With PBEsol, we obtain for PtCu5Al4 intermetallic [P3m1] a unit cell volume (10 atoms) of 134.6 Å³ and a volume per atom of 13.46 Å³. Calculations on InGaPAs [R3m] with GFN1-xTB (tight binding) yield a volume of the unit cell (hexagonal axes) of 293.1 Å³ and a number of formula units Z of 3. With r2SCAN, we obtain for Zr5Sn3 [P63/mcm] a unit cell volume of 364.6 Å³ and a number of formula units Z of 2. With PBEsol, we obtain for Hf4CuAl intermetallic [P4/mmm] a volume of the conventional unit cell (Z = 1) of 113.9 Å³. With r2SCAN, we obtain for Nb2Ni3Ga intermetallic [P63/mmc] a cell volume (12 atoms) of 160.2 Å³. With PBE, we obtain for CaRuO2Se [P4/mmm] a unit cell volume of 81.35 Å³, a number of formula units Z of 1 and a volume per atom of 16.27 Å³. With PET-OMat-S (machine-learned potential), we obtain for ordered PbS0.25Se0.5Te0.25 [R3m] a unit cell volume (hexagonal axes) of 732.9 Å³ and a number of atoms in the cell of 24. With MS-B86bl, we obtain for Ta2NbW5 intermetallic [Pmm2] a conventional cell volume (8 atoms) of 133.8 Å³. With r2SCAN, we obtain for Ba2MgPt2 intermetallic [Ibam] a unit-cell volume of 599.8 Å³ and a number of formula units Z of 4. Calculations on Zr2YSe4 [P2/m] with MACE-MPA-0 (machine-learned potential) yield a unit cell volume of 174.4 Å³ and a number of formula units Z of 1. With PBEsol, we obtain for the indium gallium phosphide In2GaP3 [P-3m1] a cell volume of 114.1 Å³ and a number of formula units Z of 1. With PBE+D3(BJ), we obtain for KO3Cl phase II [R3m] a cell volume V (hexagonal axes) of 249.3 Å³, a number of atoms in the cell of 15 and a volume per atom of 16.62 Å³. With MS1, we obtain for Cd2Mg2SeTe3 [R3m] a unit cell volume (hexagonal axes) of 786.4 Å³ and a number of formula units Z of 3. Calculations on TiPt2Al intermetallic [Fm-3m] with PBEsol yield a volume of the unit cell (Z = 4) of 240.0 Å³ and a volume per atom of 15.00 Å³. With LDA, we obtain for Pb2ZnH6 [I4/mmm] a conventional cell volume (Z = 2) of 196.0 Å³ and a volume per atom of 10.89 Å³. Calculations on RhAsP [P21] with PET-OMat-S+D3(BJ) (machine-learned potential) yield a volume of the unit cell (12 atoms) of 191.8 Å³.